Calculated properties

Within DFT-r2SCAN, rock-salt NbC in Fm-3m is found to have a conventional cell volume (Z = 4) of 90.00 Å³ and a volume per atom of 11.25 Å³.

Au4Mo5O17 in P-1 was studied in DFT-HSE06, where its conventional cell volume equals 1219 Å³ and its number of atoms in the cell equals 52.

In8CoSc2 in P4/mmm was studied in SG4, where its conventional cell volume equals 231.8 Å³, its number of formula units Z equals 1 and its volume per atom equals 21.07 Å³.

Within MACE-MPA-0 (machine-learned potential), CuSc3 in Pnma is found to have a conventional cell volume of 332.6 Å³ and a number of formula units Z of 4.

SnPb3Rb4 in I-4 was studied in r2SCAN+rVV10, where its conventional cell volume (Z = 8) equals 2694 Å³.

CdAu2 in Immm was studied in BEEF-vdW, where its conventional cell volume (6 atoms) equals 117.4 Å³.

Within DFT-PBEsol, ScH3O3 in P63/m is found to have a conventional cell volume of 105.5 Å³ and a number of atoms in the cell of 14.

ScLiCs2Cl6 in Fm-3m was studied in DFT-HSE06, where its conventional cell volume (40 atoms) equals 1106 Å³ and its volume per atom equals 27.65 Å³.

SnPdLi2 in Fm-3m was studied in DFT-r2SCAN, where its conventional cell volume (Z = 4) equals 242.7 Å³ and its volume per atom equals 15.17 Å³.

Within DFT-r2SCAN, OsZrAs in P-62m is found to have a conventional cell volume of 148.9 Å³, a number of formula units Z of 3 and a volume per atom of 16.54 Å³.

Within r2SCAN+rVV10, PaKSe2S in P4/mmm is found to have a conventional cell volume of 155.7 Å³ and a number of formula units Z of 1.

GaHgZr in Cmmm was studied in DFT-r2SCAN, where its conventional cell volume (12 atoms) equals 238.0 Å³.

AlIn5N4Sb2 in Pmm2 was studied in DFT-r2SCAN, where its conventional cell volume equals 234.9 Å³ and its number of formula units Z equals 1.

Within PBE+SOC, AgY6Li in P-6m2 is found to have a conventional cell volume (8 atoms) of 229.6 Å³ and a volume per atom of 28.70 Å³.

GaNiCd2O5 in Ima2 was studied in PBE+U, where its conventional cell volume equals 439.9 Å³ and its number of formula units Z equals 4.

MnLiF4 in P21/c was studied in r2SCAN+U, where its conventional cell volume equals 130.9 Å³ and its number of atoms in the cell equals 12.

K2Rb2Ge8Si in I4mm was studied in r2SCANh, where its conventional cell volume (Z = 2) equals 828.1 Å³.

Within PET-OMat-S+D3(BJ) (machine-learned potential), AlSc2N3 in C2/c is found to have a conventional cell volume of 248.1 Å³ and a number of formula units Z of 4.

Within r2SCAN+D3(BJ)-ATM, TlKSe2 in I4/mcm is found to have a conventional cell volume (Z = 4) of 460.6 Å³.

ZnAgPS2O2 in C2 was studied in SevenNet-l3i5 (machine-learned potential), where its conventional cell volume (Z = 2) equals 259.6 Å³.

ordered KCaAs0.25P0.75 in I4mm was studied in DFT-HSE06, where its conventional cell volume (24 atoms) equals 768.3 Å³.

Within PET-OMat-S (machine-learned potential), Ag5MgCa in I-4m2 is found to have a conventional cell volume of 285.4 Å³ and a number of formula units Z of 2.

Within PET-OMat-S+D3(BJ) (machine-learned potential), CdLi2SiSe4 in I-4 is found to have a conventional cell volume of 376.1 Å³ and a number of formula units Z of 2.

Ti2MoCu6 in P6/mmm was studied in DFT-r2SCAN, where its conventional cell volume (Z = 1) equals 115.7 Å³.